First-principles data

r2SCAN+rVV10 shifted to the HSE06 gap predicts that Cs2Pt3US6 in Fmmm has a refractive index at 589 nm (along a) of 2.79, a refractive index at 589 nm (along b) of 2.39 and a refractive index at 589 nm (along c) of 2.80.
r2SCAN+rVV10 shifted to the HSE06 gap predicts that C9H18AgClN6S3 in R3c has a refractive index at 589 nm (across c) of 1.87 and a refractive index at 589 nm (along c) of 1.86.
r2SCAN shifted to the HSE06 gap predicts that SrPr2Al2O7 in I4/mmm has a refractive index at 589 nm (across c) of 1.97 and a refractive index at 589 nm (along c) of 2.00.
r2SCAN shifted to the HSE06 gap predicts that K$_{2}$CrF$_{8}$ in No. 12 has a refractive index at 589 nm (along b) of 1.55.